Calculated properties

- orthorhombic FeBON in Pmc2_1: r²SCAN average partial charge on iron by Bader partitioning 1.13 e, average partial charge on boron by Bader partitioning 2.35 e, average partial charge on oxygen by Bader partitioning -1.54 e, average partial charge on nitrogen by Bader partitioning -1.94 e
- tetragonal ordered LaAg2In0.5Al1.5 in P-4m2: r²SCAN average partial charge on lanthanum by Bader partitioning 1.55 e, average partial charge on silver by Bader partitioning -1.37 e, average partial charge on indium by Bader partitioning -0.06 e, average partial charge on aluminum by Bader partitioning 0.82 e
- trigonal KTaTeO6 in P-31c: r²SCAN average partial charge on potassium by Bader partitioning 0.90 e, average partial charge on tantalum by Bader partitioning 3.01 e, average partial charge on tellurium by Bader partitioning 3.43 e, average partial charge on oxygen by Bader partitioning -1.22 e
- tetragonal MgZrIn2 in P4/mmm: r²SCAN average partial charge on magnesium by Bader partitioning 1.48 e, average partial charge on zirconium by Bader partitioning 0.82 e, average partial charge on indium by Bader partitioning -1.15 e
- triclinic ordered NiPSe1.5S1.5 in P1: r²SCAN+rVV10 average partial charge on nickel by Bader partitioning 0.77 e, average partial charge on phosphorus by Bader partitioning 0.77 e, average partial charge on selenium by Bader partitioning -0.33 e, average partial charge on sulfur by Bader partitioning -0.69 e
- CeIr2Zn20 in Fd-3m: r²SCAN average partial charge on cerium by Bader partitioning 1.26 e, average partial charge on iridium by Bader partitioning -1.31 e, average partial charge on zinc by Bader partitioning 0.07 e
- monoclinic SrAgCrTe3 in P2_1/m: r²SCAN+rVV10 average partial charge on silver by Bader partitioning 0.02 e, average partial charge on strontium by Bader partitioning 1.47 e, average partial charge on chromium by Bader partitioning 1.04 e, average partial charge on tellurium by Bader partitioning -0.84 e
- hexagonal Y3Rh2PdSn3 in P-62m: r²SCAN average partial charge on yttrium by Bader partitioning 1.67 e, average partial charge on rhodium by Bader partitioning -1.52 e, average partial charge on palladium by Bader partitioning -1.08 e, average partial charge on tin by Bader partitioning -0.30 e
- tetragonal In2NpO6 in P4_2/mnm: r²SCAN+U average partial charge on indium by Bader partitioning 2.04 e, average partial charge on neptunium by Bader partitioning 2.89 e, average partial charge on oxygen by Bader partitioning -1.16 e
- NaLiTeS3 in P21/m: r²SCAN average partial charge on sodium by Bader partitioning 0.86 e, average partial charge on lithium by Bader partitioning 0.88 e, average partial charge on tellurium by Bader partitioning 1.28 e, average partial charge on sulfur by Bader partitioning -1.01 e
- trigonal Sr2Pd12P7 in P-3: r²SCAN average partial charge on strontium by Bader partitioning 1.39 e, average partial charge on palladium by Bader partitioning -0.08 e, average partial charge on phosphorus by Bader partitioning -0.25 e
- triclinic NbV6W2 in P-1: r²SCAN average partial charge on niobium by Bader partitioning -0.27 e, average partial charge on vanadium by Bader partitioning 0.34 e, average partial charge on tungsten by Bader partitioning -0.89 e
- K2Cu2ThSe4 in C2/m: r²SCAN+rVV10 average partial charge on potassium by Bader partitioning 0.80 e, average partial charge on copper by Bader partitioning 0.34 e, average partial charge on thorium by Bader partitioning 2.18 e, average partial charge on selenium by Bader partitioning -1.11 e
- monoclinic PrPm3Sm2N6 in C2/m: r²SCAN average partial charge on praseodymium by Bader partitioning 1.84 e, average partial charge on promethium by Bader partitioning 1.85 e, average partial charge on samarium by Bader partitioning 1.86 e, average partial charge on nitrogen by Bader partitioning -1.85 e
- Zr2GaN in R3m: r²SCAN average partial charge on zirconium by Bader partitioning 1.50 e, average partial charge on gallium by Bader partitioning -1.05 e, average partial charge on nitrogen by Bader partitioning -1.94 e
- orthorhombic NbIrP in Pnma: r²SCAN average partial charge on niobium by Bader partitioning 1.32 e, average partial charge on iridium by Bader partitioning -0.74 e, average partial charge on phosphorus by Bader partitioning -0.59 e